Simulation summary

crystal  space group  method  result
Zr<sub>2</sub>Nb<sub>2</sub>CN<sub>3</sub>  Imm2  SevenNet-l3i5 (machine-learned potential)  unit cell volume (Z = 2) 196.8 Å³
RbI<sub>2</sub>Br  Pnma  r²SCAN+rVV10  unit-cell volume 626.1 Å³; number of atoms in the cell 16
KInI3  R-3  SevenNet-l3i5 (machine-learned potential)  unit cell volume (hexagonal axes, Z = 6) 1438 Å³
Ca<sub>2</sub>Al<sub>3</sub>Ga<sub>5</sub>  P2  optPBE-vdW  volume of the conventional unit cell 210.4 Å³; number of formula units Z 1
Sc<sub>2</sub>TiB<sub>6</sub>  P6/mmm  r²SCAN+D3(BJ)-ATM  cell volume V 84.79 Å³; number of formula units Z 1
CsIF<sub>6</sub>  R-3m  PBEsol+D3(BJ)  unit cell volume (hexagonal axes) 462.6 Å³; number of formula units Z 3
Ba2SrI6  P-62m  PBEsol  cell volume V 346.4 Å³; number of formula units Z 1
Pd6GeSi2  P-6  BEEF-vdW  volume of the unit cell 135.1 Å³; number of formula units Z 1
Au<sub>3</sub>Ag  I4/mmm  EAM (force field)  cell volume 134.4 Å³; number of atoms in the cell 8; volume per atom 16.80 Å³
BaFeRhP2  I-4m2  MS-PBEl  cell volume V 189.2 Å³; number of formula units Z 2; volume per atom 18.92 Å³
LaAu3In7  R-3c  r²SCAN  cell volume V (hexagonal axes) 1542 Å³; number of formula units Z 6; volume per atom 23.36 Å³
Ba<sub>2</sub>Sn<sub>2</sub>Hf<sub>3</sub>ZrO<sub>12</sub>  Cm  PBEsol  volume of the unit cell 571.3 Å³; number of formula units Z 2